Simulation summary

formula & symmetry & case & theory & result \\
\hline
Mg2CdHgTe4 & I-4 & -1.5% biaxial strain in the (001) plane & WC & calculated smallest valence-to-conduction band gap at the same k-point 1.185 eV \\
Mg2ZnO3 & P-3m1 & oxygen interstitial & the study of a defect (r2SCAN, against HSE06's band edges) & E_f(defect) at E_F = (E_V + E_C)/2 for the most favorable chemical potentials 3.44 eV; interstitial formation energy at mid-gap (elemental reference) 2.34 eV \\
GeSb2S2Te2 & R3m & +2.4% shear strain between [11-20] and [0001] & rVV10 & lowest Γ-point phonon frequency excluding acoustic modes (imaginary reported as negative) 23.96 cm^-1 \\
Ca2Al2Hf2O9 & Pbcn & scandium on the hafnium site & HSE06 & ε(0/-) − E_v 0.93 eV; E_c − ε(0/-) 5.91 eV \\